DFT results

| compound | symmetry | theory | result |
|---|---|---|---|
| Sc3Br2ClI6 | Cm, no. 8 | vdW-DF3-opt2 | unit cell volume 989.4 Å³; number of formula units Z 2 |
| wurtzite silver bromide | - | optB88-vdW | unit cell volume (Z = 2) 125.2 Å³ |
| Rb2LiIrBr6 | P-3m1, no. 164 | PET-OMat-S (machine-learned potential) | unit cell volume (Z = 1) 325.8 Å³ |
| beta-cristobalite SiO2 | I-42d | r2SCAN | unit cell volume 180.4 Å³; number of formula units Z 4 |
| lithium barium hydride | Pm-3m, no. 221 | PET-MAD-S 1.6 (machine-learned potential) | unit cell volume 63.45 Å³; number of formula units Z 1; volume per atom 12.69 Å³ |
| MgLaCu2P2 | P-3m1 | PBEsol | unit cell volume 102.1 Å³; number of atoms in the cell 6 |
| InBAs2 | R3m, no. 160 | PBEsol | unit cell volume (hexagonal axes, 12 atoms) 245.0 Å³; volume per atom 20.41 Å³ |
| zinc-blende BeS | F-43m | revTPSS | unit cell volume (8 atoms) 115.9 Å³ |
| Y2Ga2Al | P4/mbm, no. 127 | r2SCAN | unit cell volume 217.3 Å³; number of atoms in the cell 10 |
| CsRh2Sb2 | I4/mmm | r²SCAN+rVV10 | unit cell volume (Z = 2) 273.3 Å³ |
| YFeSi3 | I4mm | r2SCAN | unit cell volume (Z = 2) 156.5 Å³; volume per atom 15.65 Å³ |
| CoCrCl4 | P21212, no. 18 | r²SCAN+U+rVV10 | unit cell volume (Z = 2) 251.6 Å³ |
| C22H12Br2N2O2 | Pc, no. 7 | r²SCAN+rVV10 | unit cell volume (80 atoms) 877.6 Å³ |
| Ca2CdZnSe4 | Pmm2, no. 25 | r2SCAN | unit cell volume (8 atoms) 242.3 Å³ |
| SrCaNF | R3m, no. 160 | r²SCAN+SOC | unit cell volume (hexagonal axes) 204.6 Å³; number of formula units Z 3 |
| GeBiSbSe4 | I-4m2 | PBEsol | unit cell volume (14 atoms) 368.1 Å³ |